[SevenNet-0 (machine-learned potential)] Mn2SbN (P-6m2) (remark: not the ground state): cell volume per atom = 14 A^3/atom
[MN15-L] tetragonal MnGaSn (I4/mmm), ferromagnetic (110) sheets with alternating magnetization: DOS within ~0.4 eV of E_F = 0.444 states/eV per atom, largest single-site spin moment (m_max) = 3.656 Bohr magnetons
[r²SCAN] monoclinic Bi(SO3)F (P2_1/m): Fröhlich polaron constant α of conduction electrons = 4.50, electron-polaron binding energy E_b = 254 meV, hole polaron coupling constant (Froehlich alpha) = 6.69, mean LO phonon frequency ω_LO = 52 meV
[r2SCAN+rVV10] triclinic C30H26Cu3N4O10 (P-1), (010) surface, H (out of 4 H) termination above half a layer of H, C, C, half a layer of H, C, 3 H (out of 4 H) and C, from the bulk band edges: surface EA = 3.7 eV
[r²SCAN] orthorhombic PdAg3Zn4 (Pmna): enthalpy of formation = -0.1 eV/atom
[PBEsol+DMFT] tetragonal YFe2CoC (P4/mmm): largest long-lived d-shell local moment in the paramagnetic state = 1.159 Bohr magnetons, largest instantaneous d-shell magnetic moment = 2.034 Bohr magnetons, quasiparticle mass renormalization = 2.653
[r²SCAN] Ag2AlBS4 (I-4), at 300 K: median mean free path of heat carriers = 5.0 nm, median group velocity v_g of the heat carriers = 1.6 km/s, κ-weighted median phonon relaxation time = 4.6 ps
[r²SCAN] L10 PtZn: Fermi-level density of states g(E_F) in the presence of SOC = 0.21 per eV per atom, atomisation energy per atom including spin-orbit effects = 3.91 eV/atom
[r2SCAN+U] monoclinic MnP4O11 (P2_1/c), (001) surface: specific surface energy = 0.6 J/m²
[r2SCAN+rVV10] rhombohedral SnNb2O4 (R3m): G = 35 GPa, E-modulus = 89 GPa
[r²SCAN] monoclinic V3Te4 (C2/m): resistivity × MFP, worst axis = 59.9 ×10⁻¹⁶ Ω m², transport spin polarization P_t = 84 %
[r²SCAN] orthorhombic Sr2Fe3O3Se2 (Pbam): pressure coefficient of the band gap dE_g/dP = -26.2 meV/GPa, calculated derivative of the band gap with respect to ln V = 2.05 eV, calculated dE_g^dir/d ln V = 1.98 eV, volume scaling exponent of the magnetic moment = 0.10, bulk modulus B = 78.3 GPa
[r²SCAN] orthorhombic CaPtAg (Cmcm): width of the hyperbolic region = 0.00 eV, avg. Im ε_inter for λ from 800 to 2500 nm = 17
[r2SCAN+rVV10] triclinic C24H24I6N12O2 (P-1): mean Bader charge on carbon atoms = 0.58 e, mean Bader charge on hydrogen atoms = 0.24 e, mean Bader charge on oxygen atoms = -1.27 e, mean Bader charge on nitrogen atoms = -1.30 e, mean Bader charge on iodine atoms = -0.25 e
[r²SCAN] hexagonal Sc3MnGa3Ge2 (P-62m): volume scaling exponent of the magnetic moment = 1.05, bulk modulus B = 94.1 GPa
[r2SCAN+rVV10 with HSE06 band edges] monoclinic MgBe2Te3 (Cc), Li replacing Be (LiBe), Wyckoff position 4a at (0.5, 0.24, 0.99), chemical potentials most favourable to the defect: formation energy with the Fermi level at midgap = -0.09 eV
[r²SCAN] non-crystalline silicon strontium titanium oxide (Si0.5Sr0.3Ti0.2O1.7) (remark: a learned potential made the glass): ε_s = 8.680
[GGA-PBEsol] rhombohedral SrLa2HfO6 (R-3): frequency of the lowest Γ-point optical mode (negative values denote imaginary frequencies) = 115.1 cm⁻¹, mean clamped-ion dielectric constant = 4.452, long-wavelength refractive index n_∞ averaged over polarisation directions = 2.110, signed birefringence (n_ε − n_ω) = -0.043
[r²SCAN] tetragonal Sr2Au4Zn2Ga (I4/mmm): shortest Au–Ga bond length = 2.60 angstrom, shortest Au–Zn bond length = 2.68 angstrom, shortest Sr–Au bond length = 3.22 angstrom
[r2SCAN+rVV10] C24H34CoN2O10 (P-1): elastic tensor component C45 = 6.3 GPa, elastic tensor component C46 = 7.5 GPa, elastic tensor component C56 = 4.5 GPa
[r²SCAN] monoclinic Cs2HgPu3O12 (C2/m): cell volume per atom = 18 A^3/atom
[r2SCAN shifted to the HSE06 gap+SOC] GeAt2 (P-3m1): refractive index perpendicular to the c axis at 589 nm = 4.51, index of refraction for c-polarized light (589 nm) = 3.75
[r2SCAN+rVV10] P4/mmm FePd (100)/Pnma Co2Si (101) interface: closest atomic contact across the interface = 2.29 angstrom, work function difference (FePd minus Co2Si) = -1.04 eV
[r2SCAN+D3(BJ)] monoclinic BiTe2 (C2/m): lattice parameter along the a axis = 18.34 angstrom, unit-cell parameter b = 4.425 angstrom, c = 13.22 angstrom
[r²SCAN] monoclinic Mg2ZrTiN4 (P2/m): B_0 = 202 GPa
[r²SCAN] GaVS2 (P-6m2): V_zz(Ga) = -0.59 ×10²¹ V/m², EFG asymmetry parameter η at the Ga site = 0.00, magnitude of C_Q(Ga) = 2.43 MHz, Ga NQR frequency ν_NQR (highest line) = 1.22 MHz, V_zz(V) = -3.42 ×10²¹ V/m², EFG asymmetry parameter η at the V site = 0.00
[r²SCAN] tetragonal WNi6Rh (I4/mmm): calculated energy gap including spin-orbit interaction = 0.00 eV
[r2SCAN+U] MnCrRuO6 (P42nm): G = 77 GPa, E-modulus = 209 GPa
[GGA-PBEsol] tetragonal AgCd2GaS4 (I-42m), (100) surface, 5.7 Å slab: surface IP = 6.1 eV
[r²SCAN] hexagonal BaRh2Sn (P6_3/mmc): imaginary part of the dielectric constant due to interband transitions at 3 eV = 11, imaginary part of the dielectric constant due to interband transitions at 5 eV = 3.1
[r²SCAN] orthorhombic Mn2Co3Al (Cmmm): volumetric mass density = 7.62 g/cc, formation energy ΔE_cp relative to the most competing phases = 36 meV atom⁻¹, cohesive energy of the solid = 4.31 eV/atom, Fermi-level density of states = 0.37 per eV per atom
[r2SCAN+rVV10] monoclinic Ge2SnClF7 (Cm): average nearest-neighbor distance for fluorine atoms = 1.961 angstrom, average nearest-neighbor distance for chlorine atoms = 2.372 angstrom